First-principles data

Cu$_{4}$CdSn in #12
functional: r2SCAN
volume of the unit cell (Z = 2): 177.1 Å³

Y$_{2}$Ni$_{2}$S$_{5}$ in #62
functional: r2SCAN+rVV10
unit-cell volume: 640.8 Å³
number of formula units Z: 4

ordered Cd$_{0.5}$Zn$_{0.5}$S$_{0.875}$Se$_{0.125}$ in #156
functional: PET-OMAD-S (machine-learned potential)
conventional cell volume (16 atoms): 356.3 Å³

Cs$_{2}$MoF$_{5}$ in #123
functional: PET-OMat-S (machine-learned potential)
remark: not the ground state
unit cell volume: 197.1 Å³
number of formula units Z: 1

Ba2AgAl2 in C2/c
functional: r2SCAN
cell volume (Z = 4): 629.2 Å³

Ga$_{2}$AsSb in #38
functional: PBEsol
volume of the conventional unit cell: 818.1 Å³
number of formula units Z: 8

PtPdCu$_{3}$ in #44
functional: PBEsol
cell volume (10 atoms): 128.7 Å³

Ni$_{4}$Cu$_{2}$Al in #11
functional: r2SCAN
cell volume V: 154.4 Å³
number of atoms in the cell: 14
volume per atom: 11.03 Å³

TaV$_{2}$Si in #121
functional: r2SCAN
unit cell volume (32 atoms): 462.7 Å³

Rb2HfW3O12 in R-3m
functional: r2SCAN
volume of the conventional unit cell (hexagonal axes, 54 atoms): 841.3 Å³

ZrRhSn in #62
functional: r2SCAN
unit cell volume: 232.2 Å³
number of formula units Z: 4

W$_{3}$Ir$_{2}$Ni in #123
functional: MS-B86bl
unit-cell volume (Z = 1): 85.19 Å³

Sr$_{3}$In$_{2}$Ge$_{4}$ in #12
functional: r2SCAN
cell volume V: 481.7 Å³
number of formula units Z: 2

BaBi2O6 in P-31m
functional: PET-OMat-S (machine-learned potential)
cell volume V: 165.0 Å³
number of formula units Z: 1
volume per atom: 18.33 Å³

BaSiN$_{2}$ in #122
functional: PBEsol
cell volume: 227.7 Å³
number of atoms in the cell: 16

Hg2Zn5Se2Te5 in R3m
functional: PBEsol
volume of the conventional unit cell (hexagonal axes): 1184 Å³
number of formula units Z: 3

NiMo$_{6}$Te$_{8}$ in #1
functional: r2SCAN+rVV10
volume of the unit cell: 360.8 Å³
number of atoms in the cell: 15

U$_{2}$PtAl$_{3}$ in #194
functional: r2SCAN
unit cell volume (Z = 2): 223.7 Å³
volume per atom: 18.64 Å³

Ti3RuRh2 in P4/mmm
functional: PET-OMat-S (machine-learned potential)
cell volume: 89.04 Å³
number of formula units Z: 1

GaLuO$_{3}$ in #161
functional: PBEsol
unit-cell volume (hexagonal axes): 336.1 Å³
number of formula units Z: 6

CdSe$_{2}$ in #225
functional: rSCAN
cell volume V (12 atoms): 295.2 Å³

MgAgAs-type ErPtSb
functional: PET-OMat-S (machine-learned potential)
volume of the unit cell: 284.6 Å³
number of formula units Z: 4

W$_{3}$OsS$_{4}$ in #2
functional: PBEsol
conventional cell volume (Z = 2): 250.2 Å³

Al2O3 in Pna21
functional: rigid-ion Morse (force field)
unit-cell volume: 346.9 Å³
number of atoms in the cell: 40
volume per atom: 8.673 Å³

Cs$_{2}$AgScF$_{6}$ in #225
functional: PBEsol
volume of the conventional unit cell (40 atoms): 709.2 Å³

Na$_{2}$BiInSe$_{4}$ in #13
functional: r2SCAN
cell volume (Z = 2): 406.4 Å³
volume per atom: 25.40 Å³

selenium (Se) in #221
functional: PET-OMAD-S (machine-learned potential)
cell volume V (1 atom): 21.59 Å³
volume per atom: 21.59 Å³

K3Y3SnS8 in R-3m
functional: r2SCAN+rVV10
unit-cell volume (hexagonal axes, 45 atoms): 1200 Å³

stannite Cu$_{2}$CdSnTe$_{4}$
functional: LDA
volume of the unit cell: 452.6 Å³
number of formula units Z: 2

Bi$_{6}$O$_{8}$F in #148
functional: r2SCAN
cell volume V (hexagonal axes, Z = 3): 766.8 Å³

Mg$_{2}$Hg$_{2}$RhNi in #5
functional: HISS
volume of the unit cell: 231.8 Å³
number of atoms in the cell: 12

CuGeAsTe in #29
functional: r2SCANh
volume of the conventional unit cell: 386.1 Å³
number of atoms in the cell: 16